[r2SCAN with HSE06 band edges] geikielite (MgTiO3) in R-3, Ni on Mg's site (remark: further charges may be stable): E(-/0) - E_VBM = 4.56 eV, E_CBM - E(-/0) = 0.75 eV
[r2SCAN] Ta₇Mn₆ in R3̄m: atomic volume = 15.4 Å³/atom
[r2SCAN] CsPb(CO3)2 in C2/c: (ρλ)_max (worst transport axis) = 924 ×10⁻¹⁶ Ω m²
[r2SCAN] Mg₄AlSn in P4/mmm: small-sphere absorption in water over the 400–700 nm range = 6.9 μm²/μm³, small-sphere absorption in water over the 700–1350 nm range = 8.6 μm²/μm³
[r2SCAN with spin–orbit coupling] Ca₂PtSnO₆ in P2₁/c: ratio of electrical conductivity to relaxation time at 900 K without doping = 0.00078 ×10¹⁸ per Ω m s
[r2SCAN] La₂NiPd₃Ge₄ in P4̄m2: CIELAB lightness L* = 75, CIE 1976 a* coordinate = -1, b* coordinate in CIELAB colour space = 8, chroma C* = 8
[r2SCAN+rVV10 shifted to the HSE06 gap] CsNd₂Ag₃Te₅ in Cmcm (remark: 4f levels left out): calculated absorption onset energy minus bandgap = 0.50 eV, photon energy at which the direct absorption coefficient reaches 10 μm⁻¹ = 2.40 eV, α at 589 nm (direct transitions only) = 3.3 per μm, theoretical maximum power conversion efficiency of a 0.5 μm thick solar cell from direct absorption = 16.6 %
[r2SCAN+rVV10] Ca₂Zn₂Sb₃ in C2/m: b-axis hole effective mass = 0.13 mₑ, hole effective mass at 17 degrees from the direction perpendicular to the ab plane = 0.62 mₑ, mh* (17° from a) = 1.5 mₑ
[r2SCAN+U] Cr₂SiO₄ in Fddd, (1 1 1)-oriented surface, outermost layer Cr, subsurface O: E_surf = 0.77 J/m2
[r2SCAN+rVV10] AgPd(IO₃)₃ in P1̄: E_f = -0.35 eV atom⁻¹
[r2SCAN+rVV10 with HSE06 band edges] C₄H₄BrN₂NaO₃ in C2/c, F-on-O substitution (F_O), site 8f at 0.15 0.36 0.86, in equilibrium with the phases into which the crystal would decompose: ΔHf (EF = E_VBM + Eg/2) = 2.27 eV
[rev-vdW-DF2] Cr4In in P-1: average DOS within approximately ±0.4 eV of the Fermi level = 0.851 states/eV per atom
[r2SCAN] Cd₂SnSiP₄ in I4̄, at 300 K: third-order force as a percentage of the second-order force for classical thermal displacements = 17, 100 × τ_4ph⁻¹/τ_total⁻¹ for heat-carrying modes = 11, percentage contribution of tunneling to thermal conductivity = 0.00
[HISS] MnSiN₂ in P6₃/mmc (remark: not the ground state): lowest zone-center optical phonon frequency (negative if imaginary) = 131.8 cm-1
[MACE-MPA-0 (machine-learned potential)] Co₂NiAgAl₄ in Pmm2, on the lattice of Co2NiCuAl4: bulk modulus B0 = 217 GPa
[PBEsol] Sn4S5 in I4/m, +2.4% biaxial strain in the (110) plane, other dimensions held: lowest zone-center optical phonon frequency (negative if imaginary) = 40.32 cm-1
[r2SCAN+rVV10] TaS₃ in C2/m (remark: without LO-TO splitting): ω_max(Γ) = 501 cm-1
[r2SCAN] Pd₆Au₂Bi in C2/m: average net Bader charge per Pd atom = -0.05 e, average net Bader charge per Au atom = -0.24 e, average net Bader charge per Bi atom = 0.77 e
[r2SCAN+rVV10] CuGaGeTe₄ in I4̄: shear modulus μ = 24 GPa, Young's modulus = 60 GPa
[r2SCAN+rVV10] tetragonal MgF₂(100) with a hexagonal BeO(112̄0) overlayer: W_sep = 1.14 J/m2, shortest interatomic distance across the interface = 1.62 Å, interface dipole = -0.531 eV
[r2SCAN] YCo₂Sn₂ in P2₁/m: stiffness coefficient c11 = 139 GPa, stiffness coefficient c12 = 48.2 GPa, stiffness coefficient c13 = 70.2 GPa, stiffness coefficient c22 = 147 GPa, stiffness coefficient c23 = 72.6 GPa, stiffness coefficient c33 = 112 GPa
[r2SCAN] MnIrPdAl in I4̄m2: real dielectric function ε1(633 nm) = -0.87, optical dielectric constant (imaginary part, 633 nm) = 30
[r2SCAN shifted to the HSE06 gap] LaIr₂O₆ in P3̄1m: index of refraction at 589 nm for light polarized perpendicular to the c-axis = 0.76, nc(589 nm) = 2.03
[r2SCAN] La₂Rh₂Ga in Cmce: E_f = -0.83 eV atom⁻¹